## NdMg5Ni [Cmcm, #63]
r²SCAN results
unit-cell volume (Z = 4): 612.1 Å³

## Cu2MnGeS4 [I-42m, #121]
SCAN results
unit cell volume: 301.4 Å³
number of formula units Z: 2
volume per atom: 18.84 Å³

## BiSe [Fm-3m]
TPSS results
cell volume (Z = 4): 231.4 Å³

## wurtzite GaN [P63mc]
r2SCAN+rVV10 results
unit cell volume (Z = 2): 45.20 Å³
volume per atom: 11.30 Å³

## CdSc2In [C2/m, #12]
r²SCAN results
unit cell volume (Z = 2): 176.5 Å³
volume per atom: 22.06 Å³

## Ti5Nb2Co2Zn [P4/mbm, #127]
r²SCAN results
cell volume: 315.2 Å³
number of formula units Z: 2

## Sc3TcAl3Ge2 [P-62m]
r²SCAN results
cell volume V (Z = 1): 158.4 Å³

## Ge2N2O [Cmc2_1, #36]
r²SCAN results
cell volume (Z = 4): 276.0 Å³

## Ba2ZrNbO6 [Fm-3m]
LDA results
unit cell volume (40 atoms): 555.7 Å³

## TiSe [Pnma, #62]
PET-OMat-S (machine-learned potential) results
cell volume: 140.7 Å³
number of atoms in the cell: 8

## LaMgPt2 [R-3m, #166]
r²SCAN results
unit-cell volume (hexagonal axes, Z = 3): 258.8 Å³

## AgGaSe2 [Ibam, #72]
rev-vdW-DF2 results
cell volume (16 atoms): 367.7 Å³

## Cs2BaBr4 [I-42d, #122]
r²SCAN results
cell volume V: 1115 Å³
number of atoms in the cell: 28

## IrTl2PO8 [Cmmm, #65]
MACE-MPA-0 (machine-learned potential) results
unit cell volume (24 atoms): 298.9 Å³
volume per atom: 12.45 Å³

## Hf2CO [P4/mmm, #123]
GGA-PBEsol results
unit-cell volume: 47.21 Å³
number of atoms in the cell: 4

## BaPb3 [R-3m, #166]
PBE+D3(BJ) results
volume of the unit cell (hexagonal axes, 36 atoms): 1231 Å³
volume per atom: 34.20 Å³

## Nb2Zn2Al [Cmmm, #65]
r²SCAN results
volume of the conventional unit cell: 158.2 Å³
number of atoms in the cell: 10
volume per atom: 15.82 Å³

## CdAs2 [I4_122, #98]
GGA-PBEsol results
conventional cell volume: 294.2 Å³
number of atoms in the cell: 12

## rock-salt CsCl [Fm-3m]
r²SCAN results
unit cell volume: 342.5 Å³
number of formula units Z: 4
volume per atom: 42.81 Å³

## zincblende AlAs
optB88-vdW results
volume of the conventional unit cell: 187.6 Å³
number of formula units Z: 4

## V5S4Se6 [P3m1, #156]
rev-vdW-DF2 results
cell volume: 275.8 Å³
number of formula units Z: 1

## YAuTe [F-43m]
r2SCAN+rVV10 results
unit-cell volume (12 atoms): 351.4 Å³

## Nb4SSe7 [P3m1]
GFN1-xTB (tight binding) results
volume of the unit cell: 206.6 Å³
number of formula units Z: 1
volume per atom: 17.21 Å³

## FePd2 [Cmmm, #65]
r²SCAN results
unit-cell volume: 169.9 Å³
number of atoms in the cell: 12
volume per atom: 14.16 Å³

## PdICl [P3m1, #156]
r2SCAN+rVV10 results
volume of the conventional unit cell: 257.2 Å³
number of formula units Z: 3
volume per atom: 28.58 Å³

## CuAuTe2 [C2/m, #12]
r2SCAN+rVV10 results
unit cell volume (Z = 2): 190.8 Å³
volume per atom: 23.85 Å³

## ZrTiSi2O8 [I-4m2]
HSEsol results
unit-cell volume: 242.4 Å³
number of formula units Z: 2

## RbLi2Sb [Fm-3m, #225]
SCAN results
cell volume V (16 atoms): 405.6 Å³

## AlGaAs2 [P3m1, #156]
PET-MAD-S 1.6 (machine-learned potential) results
volume of the conventional unit cell: 91.57 Å³
number of formula units Z: 1
volume per atom: 22.89 Å³

## CsInBr3 [P2_1/c, #14]
r2SCAN+rVV10 results
unit cell volume (Z = 4): 738.0 Å³

## Ti4InN2 [Cmcm, #63]
r²SCAN results
cell volume V (28 atoms): 371.0 Å³

## InB3N4 [P-6m2]
rev-vdW-DF2 results
cell volume: 96.79 Å³
number of formula units Z: 1
volume per atom: 12.10 Å³